r2SCAN run on SnTe3 in P4/mmm finished: unit cell volume = 129.3 Å³, number of formula units Z = 1
EAM (force field) run on TaTiCo6 in P-6m2 finished: unit cell volume (Z = 1) = 99.37 Å³, volume per atom = 12.42 Å³
LDA run on K2TaNbO6 in R3m finished: unit cell volume (hexagonal axes) = 372.6 Å³, number of formula units Z = 3
r2SCAN run on La3B2N4 in Immm finished: unit cell volume = 256.3 Å³, number of atoms in the cell = 18, volume per atom = 14.24 Å³
PBEsol run on TlSiO3 in P-31m finished: unit cell volume = 146.3 Å³, number of atoms in the cell = 10
MACE-MPA-0 (machine-learned potential) run on PbS in P63/mmc finished: unit cell volume (4 atoms) = 110.3 Å³
LDA run on Sn2CO6 in C2 finished: unit cell volume = 211.8 Å³, number of formula units Z = 2
MS0 run on Nb6AlSi2C3 in Cmcm finished: unit cell volume (48 atoms) = 671.7 Å³, volume per atom = 13.99 Å³
r²SCAN+rVV10 run on Fe3Pt12Cu in P4/mmm (remark: not the ground state) finished: unit cell volume (16 atoms) = 231.2 Å³
PBE run on Cr2MoO9 in P4/mmm finished: unit cell volume (Z = 1) = 151.6 Å³
r²SCAN+rVV10 run on C19H14FNO2 in P-1 finished: unit cell volume (74 atoms) = 702.3 Å³, volume per atom = 9.490 Å³
r2SCAN run on Sc2TiSe4 in C2/m finished: unit cell volume = 317.1 Å³, number of formula units Z = 2
PBEsol run on Al2GaAs3 in Cc finished: unit cell volume = 548.4 Å³, number of formula units Z = 4
HSE06+D3 run on YCo3B2 in P6/mmm finished: unit cell volume (6 atoms) = 63.18 Å³
LDA run on Ca4GdO(BO3)3 in Cm finished: unit cell volume = 428.0 Å³, number of atoms in the cell = 36, volume per atom = 11.89 Å³
PBE run on Cr2Rh3Sb in P-3m1 finished: unit cell volume = 181.9 Å³, number of atoms in the cell = 12
PET-OMAD-S (machine-learned potential) run on TiAgAl2 in P4/mmm finished: unit cell volume = 62.90 Å³, number of formula units Z = 1
PBEsol run on Y5InN6 in P2/m finished: unit cell volume (Z = 1) = 168.5 Å³
r2SCAN run on WNi14Zn in P4/mmm finished: unit cell volume (16 atoms) = 174.7 Å³
r2SCAN run on In2BiSe4 in Imma finished: unit cell volume (28 atoms) = 830.5 Å³
r2SCAN run on LaWO4Cl in P21/c finished: unit cell volume = 452.5 Å³, number of formula units Z = 4, volume per atom = 16.16 Å³
r2SCAN run on LaFe4Al8 in P1 finished: unit cell volume = 200.8 Å³, number of atoms in the cell = 13
SevenNet-l3i5 (machine-learned potential) run on ScGa2AlO6 in R3 finished: unit cell volume (hexagonal axes) = 303.9 Å³, number of atoms in the cell = 30, volume per atom = 10.13 Å³
HSEsol run on Mg2Pt2Ga in C2/m finished: unit cell volume (10 atoms) = 170.1 Å³, volume per atom = 17.01 Å³